{"formula": "tetragonal Rh₄TiLa₂Si₃", "sg": "P4̄m2", "xc": "r²SCAN", "mean La Bader volume [Å3]": 20.3, "mean Ti Bader volume [Å3]": 11.0, "mean Rh Bader volume [Å3]": 20.7, "mean Si Bader volume [Å3]": 14.9}
{"formula": "Sr2MgIn", "sg": "Cmcm", "xc": "r²SCAN", "mean Sr Bader volume [Å3]": 25.0, "mean Mg Bader volume [Å3]": 24.7, "mean In Bader volume [Å3]": 64.6}
{"formula": "cubic U₃NaCs₄O₁₂", "sg": "Im3̄m", "xc": "r²SCAN", "mean Cs Bader volume [Å3]": 29.8, "mean Na Bader volume [Å3]": 9.7, "mean U Bader volume [Å3]": 14.3, "mean O Bader volume [Å3]": 15.1}
{"formula": "orthorhombic Al₅CuTi₆", "sg": "Cmmm", "xc": "r²SCAN", "mean Ti Bader volume [Å3]": 12.7, "mean Cu Bader volume [Å3]": 19.5, "mean Al Bader volume [Å3]": 19.1}
{"formula": "Mg(NO3)2·6H2O", "sg": "P21/c", "xc": "r2SCAN+rVV10", "mean N Bader volume [Å3]": 5.5, "mean H Bader volume [Å3]": 1.9, "mean Mg Bader volume [Å3]": 4.6, "mean O Bader volume [Å3]": 16.8}
{"formula": "tetragonal SnSr₄Se₅", "sg": "I4", "xc": "r2SCAN+rVV10", "mean Sr Bader volume [Å3]": 19.5, "mean Sn Bader volume [Å3]": 25.7, "mean Se Bader volume [Å3]": 39.3}
{"formula": "Nb5Mo4Rh", "sg": "P4/mmm", "xc": "r²SCAN", "mean Nb Bader volume [Å3]": 14.8, "mean Mo Bader volume [Å3]": 18.2, "mean Rh Bader volume [Å3]": 19.3}
{"formula": "monoclinic Na₃Rb₂I₅", "sg": "C2/m", "xc": "r2SCAN+rVV10", "mean Rb Bader volume [Å3]": 30.1, "mean Na Bader volume [Å3]": 10.7, "mean I Bader volume [Å3]": 59.5}
{"formula": "PaCu4Al2", "sg": "I4/mmm", "xc": "r²SCAN", "mean Pa Bader volume [Å3]": 20.1, "mean Cu Bader volume [Å3]": 15.8, "mean Al Bader volume [Å3]": 9.9}
{"formula": "triclinic C₁₅H₁₅ClN₂O₃", "sg": "P1̄", "xc": "r2SCAN+rVV10", "mean C Bader volume [Å3]": 8.5, "mean H Bader volume [Å3]": 6.5, "mean O Bader volume [Å3]": 18.7, "mean N Bader volume [Å3]": 12.6, "mean Cl Bader volume [Å3]": 30.1}
{"formula": "tetragonal NbIrZnO₆", "sg": "P4₂nm", "xc": "r²SCAN", "mean Zn Bader volume [Å3]": 8.7, "mean Ir Bader volume [Å3]": 11.2, "mean Nb Bader volume [Å3]": 9.1, "mean O Bader volume [Å3]": 11.9}
{"formula": "triclinic C₁₂H₁₅ClN₄O₃", "sg": "P1̄", "xc": "r2SCAN+rVV10", "mean C Bader volume [Å3]": 9.1, "mean H Bader volume [Å3]": 4.8, "mean O Bader volume [Å3]": 16.5, "mean N Bader volume [Å3]": 14.0, "mean Cl Bader volume [Å3]": 33.7}